DFT results

SiN in Cmc2_1, No. 36
functional: PBE
magnetic moment: 0.00 μB/formula unit

Li4V5O10 (lithium vanadium oxide) in P1, No. 1
functional: r2SCAN+U
net moment per formula unit: 0.00 μB

intermetallic V6Fe7 in R-3m, No. 166
functional: r2SCAN
magnetic moment: 7.89 μB/formula unit

Mn5FeSn2 in Amm2
functional: PBE
remark: another spin order may be lower
magnetic moment: 10.50 μB/formula unit

MoTc3Rh2Si6 (molybdenum technetium rhodium silicide) in P3, No. 143
functional: r2SCAN
magnetic moment: 0.00 μB per formula unit

rock-salt LiBr in Fm-3m
functional: PBE
magnetic moment: 0.00 μB/formula unit

intermetallic CaPd3Cu2 in P6/mmm, No. 191
functional: r2SCAN
net magnetic moment: 0.00 μB per formula unit

Ba2TmInSe5 in Cmc21
functional: r2SCAN+rVV10
remark: 4f moments left out
net moment per formula unit: 0.00 μB

Sr7Tl6I2 in I4/mmm
functional: r2SCAN+rVV10
total spin moment: 0.00 μB per formula unit

beta-K2SO4-type Rb2ZnBr4
functional: r2SCAN+rVV10
magnetic moment: 0.00 μB per formula unit

intermetallic CoCuAl in F-43m, No. 216
functional: LDA
net moment: 0.00 μB/formula unit

Sc2Ti2N3 (scandium titanium nitride) in R-3m, No. 166
functional: r2SCAN
total magnetic moment per formula unit: 0.00 μB

CaCeV2O8 (calcium cerium vanadium oxide) in I-4m2, No. 119
functional: r2SCAN+rVV10
total magnetic moment: 0.00 μB per formula unit

BiSi2Se6 in P21/c
functional: r2SCAN+rVV10
net magnetic moment: 0.00 μB/formula unit

intermetallic RuCo2Pt4Ni in P2/m, No. 10
functional: vdW-DF2
remark: another spin order may be lower
total magnetic moment per formula unit: 5.32 Bohr magnetons

LiCaSb in F-43m
functional: r2SCAN
total magnetic moment: 0.00 μB/formula unit